Simulation summary

r2SCAN+SOC run on γ-BaAlF5, mobile holes (h⁺) (remark: The holes are so heavy that they may hop rather than move in bands, which the calculation assumes) finished: thermoelectric power at 900 K and a carrier density of 1e+18 cm⁻³ = 916 μV/K, thermoelectric power at 900 K and a carrier density of 1e+19 cm⁻³ = 718 μV/K, thermoelectric power at 900 K and a carrier density of 1e+20 cm⁻³ = 520 μV/K, thermoelectric power at 900 K and a carrier density of 1e+21 cm⁻³ = 323 μV/K
r2SCAN+SOC run on Sr(NH2)2 (I41/amd), electrons finished: thermoelectric power at 900 K and a carrier density of 1e+18 cm⁻³ = -541 μV/K, thermoelectric power at 900 K and a carrier density of 1e+19 cm⁻³ = -344 μV/K, thermoelectric power at 900 K and a carrier density of 1e+20 cm⁻³ = -162 μV/K
HSE06+SOC run on orthorhombic Ba4InNbO8 (#65), mobile holes (h⁺) finished: thermoelectric power at 900 K and a carrier density of 1e+18 cm⁻³ = 837 μV/K, thermoelectric power at 900 K and a carrier density of 1e+19 cm⁻³ = 639 μV/K, thermoelectric power at 900 K and a carrier density of 1e+20 cm⁻³ = 442 μV/K, thermoelectric power at 900 K and a carrier density of 1e+21 cm⁻³ = 252 μV/K
HSE06+SOC run on NbP2 (C2/m), electrons finished: thermoelectric power at 900 K and a carrier density of 1e+18 cm⁻³ = 4 μV/K, thermoelectric power at 900 K and a carrier density of 1e+19 cm⁻³ = 0 μV/K, thermoelectric power at 900 K and a carrier density of 1e+20 cm⁻³ = -38 μV/K, thermoelectric power at 900 K and a carrier density of 1e+21 cm⁻³ = -61 μV/K
HSE06+SOC run on orthorhombic LaInO3 (#74), mobile holes (h⁺) finished: thermoelectric power at 900 K and a carrier density of 1e+18 cm⁻³ = 775 μV/K, thermoelectric power at 900 K and a carrier density of 1e+19 cm⁻³ = 576 μV/K, thermoelectric power at 900 K and a carrier density of 1e+20 cm⁻³ = 380 μV/K, thermoelectric power at 900 K and a carrier density of 1e+21 cm⁻³ = 200 μV/K
r2SCAN+SOC run on CaLa2S2F4 (I4/mmm), holes finished: thermoelectric power at 900 K and a carrier density of 1e+18 cm⁻³ = 772 μV/K, thermoelectric power at 900 K and a carrier density of 1e+19 cm⁻³ = 574 μV/K, thermoelectric power at 900 K and a carrier density of 1e+20 cm⁻³ = 380 μV/K, thermoelectric power at 900 K and a carrier density of 1e+21 cm⁻³ = 208 μV/K
r2SCAN+SOC run on wurtzite ZnS, conduction electrons finished: thermoelectric power at 900 K and a carrier density of 1e+18 cm⁻³ = -434 μV/K, thermoelectric power at 900 K and a carrier density of 1e+19 cm⁻³ = -241 μV/K, thermoelectric power at 900 K and a carrier density of 1e+20 cm⁻³ = -89 μV/K
r2SCAN+SOC run on Sb4Se3 (R-3m), electrons (remark: The undoped crystal's own electrons and holes change the coefficient by 10 μV/K or more up to 10¹⁹ per cm³ at 300 K, up to 10²⁰ at 600 K and up to 10²⁰ at 900 K, and the second set's often at heavier doping and lower temperature too. Those values, of which some even have their sign reversed, hang on the gap, and on giving electrons and holes the same relaxation time. r2SCAN usually makes a gap too narrow. HSE06 gives these bands a gap of 0.04 eV) finished: thermoelectric power at 900 K and a carrier density of 1e+19 cm⁻³ = -15 μV/K, thermoelectric power at 900 K and a carrier density of 1e+20 cm⁻³ = -114 μV/K, thermoelectric power at 900 K and a carrier density of 1e+21 cm⁻³ = -85 μV/K
HSE06+SOC run on In3SbS6 (P21/m), electrons finished: thermoelectric power at 900 K and a carrier density of 1e+18 cm⁻³ = -679 μV/K, thermoelectric power at 900 K and a carrier density of 1e+19 cm⁻³ = -481 μV/K, thermoelectric power at 900 K and a carrier density of 1e+20 cm⁻³ = -286 μV/K, thermoelectric power at 900 K and a carrier density of 1e+21 cm⁻³ = -118 μV/K
r2SCAN+SOC run on triclinic ordered GeSe0.25S0.75 (#2), conduction electrons finished: thermoelectric power at 900 K and a carrier density of 1e+18 cm⁻³ = -696 μV/K, thermoelectric power at 900 K and a carrier density of 1e+19 cm⁻³ = -502 μV/K, thermoelectric power at 900 K and a carrier density of 1e+20 cm⁻³ = -306 μV/K, thermoelectric power at 900 K and a carrier density of 1e+21 cm⁻³ = -121 μV/K
r2SCAN+SOC run on monoclinic CaGe4O9 (#5), mobile holes (h⁺) (remark: The holes are so heavy that they may hop rather than move in bands, which the calculation assumes) finished: thermoelectric power at 900 K and a carrier density of 1e+18 cm⁻³ = 886 μV/K, thermoelectric power at 900 K and a carrier density of 1e+19 cm⁻³ = 688 μV/K, thermoelectric power at 900 K and a carrier density of 1e+20 cm⁻³ = 490 μV/K, thermoelectric power at 900 K and a carrier density of 1e+21 cm⁻³ = 291 μV/K
HSE06+SOC run on cubic Ag3(SO4)F (#215), mobile holes (h⁺) finished: thermoelectric power at 900 K and a carrier density of 1e+18 cm⁻³ = 811 μV/K, thermoelectric power at 900 K and a carrier density of 1e+19 cm⁻³ = 612 μV/K, thermoelectric power at 900 K and a carrier density of 1e+20 cm⁻³ = 416 μV/K, thermoelectric power at 900 K and a carrier density of 1e+21 cm⁻³ = 231 μV/K
r2SCAN+SOC run on triclinic Sr4PdTi3O12 (#2), conduction electrons (remark: The undoped crystal's own electrons and holes change the coefficient by 10 μV/K or more up to 10¹⁸ per cm³ at 900 K, and the second set's often at heavier doping and lower temperature too. Those values hang on the gap, and on giving electrons and holes the same relaxation time. r2SCAN usually makes a gap too narrow) finished: thermoelectric power at 900 K and a carrier density of 1e+18 cm⁻³ = -573 μV/K, thermoelectric power at 900 K and a carrier density of 1e+19 cm⁻³ = -399 μV/K, thermoelectric power at 900 K and a carrier density of 1e+20 cm⁻³ = -211 μV/K, thermoelectric power at 900 K and a carrier density of 1e+21 cm⁻³ = -90 μV/K
r2SCAN+SOC run on tetragonal MgIn2GeN4 (#121), mobile holes (h⁺) (remark: The undoped crystal's own electrons and holes change the coefficient by 10 μV/K or more up to 10¹⁸ per cm³ at 900 K, and the second set's often at heavier doping and lower temperature too. Those values hang on the gap, and on giving electrons and holes the same relaxation time. r2SCAN usually makes a gap too narrow. HSE06 gives these bands a gap of 1.94 eV) finished: thermoelectric power at 900 K and a carrier density of 1e+18 cm⁻³ = 796 μV/K, thermoelectric power at 900 K and a carrier density of 1e+19 cm⁻³ = 610 μV/K, thermoelectric power at 900 K and a carrier density of 1e+20 cm⁻³ = 413 μV/K, thermoelectric power at 900 K and a carrier density of 1e+21 cm⁻³ = 229 μV/K
r2SCAN+SOC run on Ag2GaAlO4 (I-4), holes (remark: The undoped crystal's own electrons and holes change the coefficient by 10 μV/K or more up to 10¹⁸ per cm³ at 600 K and up to 10¹⁹ at 900 K, and the second set's often at heavier doping and lower temperature too. Those values, of which some even have their sign reversed, hang on the gap, and on giving electrons and holes the same relaxation time. r2SCAN usually makes a gap too narrow. HSE06 gives these bands a gap of 1.95 eV) finished: thermoelectric power at 900 K and a carrier density of 1e+18 cm⁻³ = -358 μV/K, thermoelectric power at 900 K and a carrier density of 1e+19 cm⁻³ = 172 μV/K, thermoelectric power at 900 K and a carrier density of 1e+20 cm⁻³ = 455 μV/K, thermoelectric power at 900 K and a carrier density of 1e+21 cm⁻³ = 265 μV/K
HSE06+SOC run on cubic Ba3SiO5 (#215), conduction electrons finished: thermoelectric power at 900 K and a carrier density of 1e+18 cm⁻³ = -526 μV/K, thermoelectric power at 900 K and a carrier density of 1e+19 cm⁻³ = -329 μV/K, thermoelectric power at 900 K and a carrier density of 1e+20 cm⁻³ = -148 μV/K
HSE06+SOC run on cubic LuRh3C (#221), mobile holes (h⁺) finished: thermoelectric power at 900 K and a carrier density of 1e+18 cm⁻³ = 8 μV/K, thermoelectric power at 900 K and a carrier density of 1e+19 cm⁻³ = 9 μV/K, thermoelectric power at 900 K and a carrier density of 1e+20 cm⁻³ = 18 μV/K, thermoelectric power at 900 K and a carrier density of 1e+21 cm⁻³ = 79 μV/K
HSE06+SOC run on melilite-type Y2Be2GeO7, mobile holes (h⁺) finished: thermoelectric power at 900 K and a carrier density of 1e+18 cm⁻³ = 872 μV/K, thermoelectric power at 900 K and a carrier density of 1e+19 cm⁻³ = 674 μV/K, thermoelectric power at 900 K and a carrier density of 1e+20 cm⁻³ = 476 μV/K, thermoelectric power at 900 K and a carrier density of 1e+21 cm⁻³ = 277 μV/K
r2SCAN+SOC run on Cs2TlBiF6 (Fm-3m), electrons finished: thermoelectric power at 900 K and a carrier density of 1e+18 cm⁻³ = -541 μV/K, thermoelectric power at 900 K and a carrier density of 1e+19 cm⁻³ = -345 μV/K, thermoelectric power at 900 K and a carrier density of 1e+20 cm⁻³ = -164 μV/K
r2SCAN+SOC run on trigonal SrAg2Te2 (#164), conduction electrons finished: thermoelectric power at 900 K and a carrier density of 1e+18 cm⁻³ = -402 μV/K, thermoelectric power at 900 K and a carrier density of 1e+19 cm⁻³ = -216 μV/K, thermoelectric power at 900 K and a carrier density of 1e+20 cm⁻³ = -98 μV/K
HSE06+SOC run on orthorhombic Mg6Ge2Si (#71), conduction electrons finished: thermoelectric power at 900 K and a carrier density of 1e+18 cm⁻³ = -84 μV/K, thermoelectric power at 900 K and a carrier density of 1e+19 cm⁻³ = -275 μV/K, thermoelectric power at 900 K and a carrier density of 1e+20 cm⁻³ = -213 μV/K, thermoelectric power at 900 K and a carrier density of 1e+21 cm⁻³ = -95 μV/K
HSE06+SOC run on trigonal RbSc(SO4)2 (#164), conduction electrons finished: thermoelectric power at 900 K and a carrier density of 1e+18 cm⁻³ = -707 μV/K, thermoelectric power at 900 K and a carrier density of 1e+19 cm⁻³ = -509 μV/K, thermoelectric power at 900 K and a carrier density of 1e+20 cm⁻³ = -313 μV/K, thermoelectric power at 900 K and a carrier density of 1e+21 cm⁻³ = -147 μV/K
HSE06+SOC run on InGaO3 (R-3), holes finished: thermoelectric power at 900 K and a carrier density of 1e+18 cm⁻³ = 894 μV/K, thermoelectric power at 900 K and a carrier density of 1e+19 cm⁻³ = 696 μV/K, thermoelectric power at 900 K and a carrier density of 1e+20 cm⁻³ = 497 μV/K, thermoelectric power at 900 K and a carrier density of 1e+21 cm⁻³ = 301 μV/K
HSE06 run on half-Heusler TmAuSn, conduction electrons finished: thermoelectric power at 900 K and a carrier density of 1e+18 cm⁻³ = 0 μV/K, thermoelectric power at 900 K and a carrier density of 1e+19 cm⁻³ = -25 μV/K, thermoelectric power at 900 K and a carrier density of 1e+20 cm⁻³ = -167 μV/K, thermoelectric power at 900 K and a carrier density of 1e+21 cm⁻³ = -88 μV/K
HSE06+SOC run on trigonal Pd3P2Se6S2 (#164), conduction electrons finished: thermoelectric power at 900 K and a carrier density of 1e+18 cm⁻³ = -622 μV/K, thermoelectric power at 900 K and a carrier density of 1e+19 cm⁻³ = -424 μV/K, thermoelectric power at 900 K and a carrier density of 1e+20 cm⁻³ = -237 μV/K, thermoelectric power at 900 K and a carrier density of 1e+21 cm⁻³ = -102 μV/K
r2SCAN+SOC run on monoclinic C12H16Br2N2Na2O7S2 (#5), mobile holes (h⁺) (remark: The holes are so heavy that they may hop rather than move in bands, which the calculation assumes) finished: thermoelectric power at 900 K and a carrier density of 1e+18 cm⁻³ = 782 μV/K, thermoelectric power at 900 K and a carrier density of 1e+19 cm⁻³ = 583 μV/K, thermoelectric power at 900 K and a carrier density of 1e+20 cm⁻³ = 384 μV/K, thermoelectric power at 900 K and a carrier density of 1e+21 cm⁻³ = 176 μV/K
HSE06+SOC run on MgHg3Te4 (P-43m), electrons finished: thermoelectric power at 900 K and a carrier density of 1e+18 cm⁻³ = -233 μV/K, thermoelectric power at 900 K and a carrier density of 1e+19 cm⁻³ = -128 μV/K
r2SCAN+SOC run on La3AlO6 (Cmc21), holes finished: thermoelectric power at 900 K and a carrier density of 1e+18 cm⁻³ = 820 μV/K, thermoelectric power at 900 K and a carrier density of 1e+19 cm⁻³ = 622 μV/K, thermoelectric power at 900 K and a carrier density of 1e+20 cm⁻³ = 424 μV/K, thermoelectric power at 900 K and a carrier density of 1e+21 cm⁻³ = 229 μV/K
HSE06+SOC run on orthorhombic SrSF (#64), mobile holes (h⁺) finished: thermoelectric power at 900 K and a carrier density of 1e+18 cm⁻³ = 644 μV/K, thermoelectric power at 900 K and a carrier density of 1e+19 cm⁻³ = 446 μV/K, thermoelectric power at 900 K and a carrier density of 1e+20 cm⁻³ = 248 μV/K, thermoelectric power at 900 K and a carrier density of 1e+21 cm⁻³ = 67 μV/K
r2SCAN+SOC run on rhombohedral Zn2GeO4 (#148), mobile holes (h⁺) (remark: The holes are so heavy that they may hop rather than move in bands, which the calculation assumes) finished: thermoelectric power at 900 K and a carrier density of 1e+18 cm⁻³ = 850 μV/K, thermoelectric power at 900 K and a carrier density of 1e+19 cm⁻³ = 652 μV/K, thermoelectric power at 900 K and a carrier density of 1e+20 cm⁻³ = 454 μV/K, thermoelectric power at 900 K and a carrier density of 1e+21 cm⁻³ = 254 μV/K
r2SCAN+SOC run on monoclinic Cu2HgGeSe2S2 (#5), mobile holes (h⁺) (remark: The undoped crystal's own electrons and holes change the coefficient by 10 μV/K or more up to 10¹⁹ per cm³ at 300 K, up to 10²⁰ at 600 K and up to 10²⁰ at 900 K, and the second set's often at heavier doping and lower temperature too. Those values, of which some even have their sign reversed, hang on the gap, and on giving electrons and holes the same relaxation time. r2SCAN usually makes a gap too narrow. HSE06 gives these bands a gap of 0.74 eV) finished: thermoelectric power at 900 K and a carrier density of 1e+18 cm⁻³ = -65 μV/K, thermoelectric power at 900 K and a carrier density of 1e+19 cm⁻³ = -20 μV/K, thermoelectric power at 900 K and a carrier density of 1e+20 cm⁻³ = 241 μV/K, thermoelectric power at 900 K and a carrier density of 1e+21 cm⁻³ = 163 μV/K
r2SCAN+SOC run on monoclinic BiBO3 (#14), conduction electrons finished: thermoelectric power at 900 K and a carrier density of 1e+18 cm⁻³ = -818 μV/K, thermoelectric power at 900 K and a carrier density of 1e+19 cm⁻³ = -620 μV/K, thermoelectric power at 900 K and a carrier density of 1e+20 cm⁻³ = -421 μV/K, thermoelectric power at 900 K and a carrier density of 1e+21 cm⁻³ = -221 μV/K